Calculations on Ba5In4Te4S7 (space group Imm2) (at T = 600 K) with r2SCAN+rVV10 yield a 50% thermal conductivity accumulation frequency at 100 nm grain size of 38 1/cm and a 90% thermal conductivity accumulation frequency at 100 nm grain size of 99 1/cm.
With PBEsol+DMFT, we obtain for 1T-TiTe2 (space group P-3m1) (+0.5% uniaxial strain along [11-20]) a maximum long-time d-shell magnetic moment in the paramagnetic phase of 0.111 Bohr magnetons, a largest instantaneous d-shell moment m_inst of 1.545 Bohr magnetons and a quasiparticle mass enhancement of 1.149.
Calculations on Cu2MgSn3S8 (space group R-3m) with DFT-r2SCAN yield an avg. on-site spring constant k of Cu of 56 N/m, an avg. on-site spring constant k of Mg of 98 N/m, an avg. on-site spring constant k of Sn of 169 N/m and an avg. on-site spring constant k of S of 132 N/m.
With DFT-r2SCAN, we obtain for La2MgGaN (space group P4/mmm) a minimum Mg–N interatomic distance of 2.16 Å, a minimum La–N interatomic distance of 2.57 Å and a minimum La–Ga interatomic distance of 3.36 Å.
Calculations on BaCuSi2O6 (space group I41/acd) (at 300 K) with DFT-r2SCAN yield a median free path of the heat carriers of 2.5 nm, a thermal-conductivity-weighted median phonon group velocity of 2.1 km/s and a τ_median of heat-conducting phonons of 1.3 ps.
Calculations on BaPd6Ge4 (space group P-6m2) with DFT-r2SCAN yield a minimum Pd–Ge interatomic distance of 2.55 Å and a minimum Ba–Ge interatomic distance of 3.28 Å.
Calculations on Ru2PdPt3 (space group P4/mmm) with DFT-r2SCAN yield an E_f of 0.0 eV/atom.
Calculations on BaIn6Sn2 (space group P4/mmm) with DFT-HSE06 yield a computed Eg of 0.0 eV.